Computed values

| Compound | Space group | Method | Result |
|---|---|---|---|
| Mn(H2PO4)2·2H2O | P21/c | r2SCAN+U+rVV10 | hole band mass in a direction inclined at 2° to [100] 9.9 m_0 |
| CdKP | P4/nmm | r2SCAN+rVV10 | effective mass of holes in the a–b plane 0.38 m_0; mh* (∥ c) 27 m_0 |
| NiHgKCl6 | C2 | r2SCAN+U+rVV10 | hole band mass in a direction inclined at 3° to [100] 2.7 m_0; m*h,b 5.1 m_0; mh at 3° to the (001) plane normal 30 m_0 |
| zinc ultraphosphate | P2_1/c | r²SCAN | hole band mass in a direction inclined at 3° to [100] 2.6 m_0; mh at 3° to the (001) plane normal 8.3 m_0 |
| ScLi3I6 | C2 | r2SCAN+rVV10 | m*h,b 1.2 m_0; hole band mass in a direction inclined at 7° to [100] 1.3 m_0; mh at 7° to the (001) plane normal 1.6 m_0 |
| Pr3OsO7 | Cmcm | r²SCAN | m*h,b 8.5 m_0; hole effective mass along a 19 m_0; mh* (∥ c) 49 m_0 |
| NdTlSe2 | R-3m | r2SCAN+rVV10 | effective mass of holes in the a–b plane 0.38 m_0; mh* (∥ c) 0.19 m_0 |
| PaCo3O6 | P-1 | r2SCAN+U | mh* (11° from b) 0.95 m_0; hole band mass in a direction inclined at 11° to [100] 1.7 m_0; mh at 7° to the (001) plane normal 5.0 m_0 |
| BaNi(SeO4)2 | R-3 | r2SCAN+U | effective mass of holes in the a–b plane 3.2 m_0; mh* (∥ c) 19 m_0 |
| Bi2OSe2 | Ibam | r²SCAN | mh* (∥ c) 0.24 m_0; hole effective mass along a 1.6 m_0; m*h,b 4.8 m_0 |
| AsP3 | Cm | r2SCAN+rVV10 | hole band mass in a direction inclined at 8° to [001] 0.087 m_0; hole effective mass at 8° from the normal to the bc plane 0.50 m_0; m*h,b 0.88 m_0 |
| norsethite barium magnesium carbonate | R-3c | r²SCAN | effective mass of holes in the a–b plane 2.1 m_0; mh* (∥ c) 6.5 m_0 |